Calculated properties

Crystal  Symmetry  System  Functional  Remark  Result
ScCo  Pm-3m  -  r²SCAN  -  ρ 5.59 g cm⁻³; E_hull (compound itself excluded from the hull) -79 meV atom⁻¹; cohesion energy 4.66 eV atom⁻¹; total DOS at the Fermi energy 0.29 per eV per atom
MoMgSrRaO₆  No. 216  -  r²SCAN  -  ρ 6.688 g cm⁻³; mean nearest-neighbor separation 2.131 Å; a 8.073 Å; average of the 12 shortest interatomic distances from the Ra site 2.856 Å
TaCaO₂N  No. 33  -  r²SCAN  -  ρ 7.21 g cm⁻³; E_hull (compound itself excluded from the hull) 41 meV atom⁻¹; cohesion energy 6.73 eV atom⁻¹
amorphous Si64Sc27Sr9 oxynitride with 32% N  -  -  a learned potential  -  mass density 3.117 g cm⁻³; number of atoms per unit volume 77.217 atoms/nm³; average cation coordination number 4.728
Co₂CrVSi₂  No. 11  -  r²SCAN  -  ρ 6.40 g cm⁻³; E_hull (compound itself excluded from the hull) 12 meV atom⁻¹; cohesion energy 4.94 eV atom⁻¹; total DOS at the Fermi energy 0.47 per eV per atom
Ge₂₈In₁₈Se₅₄ glass  -  -  r²SCAN+rVV10  a learned potential made the glass  mass density 5.13 g cm⁻³
Zr4AsTe5  R-3m  -  r²SCAN  -  ρ 6.31 g cm⁻³; E_hull (compound itself excluded from the hull) 84 meV atom⁻¹; cohesion energy 4.75 eV atom⁻¹; total DOS at the Fermi energy 0.45 per eV per atom
57.1TiO₂–25Ta₂O₅–17.9Y₂O₃ glass (mol%)  -  -  r²SCAN+rVV10  a learned potential made the glass  mass density 5.879 g cm⁻³; Young's modulus E 108.888 GPa; average cation coordination number 5.965; average distance between bonded atoms 2.066 Å; per-atom formation energy -3.348 eV atom⁻¹
ordered LiMgAs₀.₅P₀.₅  No. 115  2/2 SL  r²SCAN  -  ρ 2.504 g cm⁻³; mean nearest-neighbor separation 2.621 Å; a 4.290 Å; lattice parameter c 12.14 Å; average bond length from As to its 8 closest atoms 2.645 Å; average bond length from P to its 8 closest atoms 2.610 Å
GaZr₆Te₂  No. 189  -  r²SCAN  -  ρ 7.35 g cm⁻³; E_hull (compound itself excluded from the hull) -20 meV atom⁻¹; cohesion energy 5.30 eV atom⁻¹; total DOS at the Fermi energy 0.79 per eV per atom
AuBaP  No. 194  -  r²SCAN+rVV10  -  ρ 7.98 g cm⁻³; E_hull (compound itself excluded from the hull) -76 meV atom⁻¹; cohesion energy 4.23 eV atom⁻¹; total DOS at the Fermi energy 0.08 per eV per atom
L10-ordered GaMn  -  -  r²SCAN  -  ρ 7.31 g cm⁻³; E_hull (compound itself excluded from the hull) -52 meV atom⁻¹; cohesion energy 3.27 eV atom⁻¹; total DOS at the Fermi energy 0.33 per eV per atom
Fe₆₆B₃₄ glass  -  -  r²SCAN  a learned potential made the glass  mass density 7.09 g cm⁻³
VRbBr₃  No. 185  -  r²SCAN+U+rVV10  -  ρ 4.22 g cm⁻³
CrPb₃O₆  No. 11  -  r²SCAN+U  -  ρ 7.46 g cm⁻³; E_hull (compound itself excluded from the hull) 21 meV atom⁻¹
Sc3BiSb2  P63/mmc  -  r²SCAN  -  ρ 6.22 g cm⁻³; E_hull (compound itself excluded from the hull) 0 meV atom⁻¹; cohesion energy 4.28 eV atom⁻¹; total DOS at the Fermi energy 0.19 per eV per atom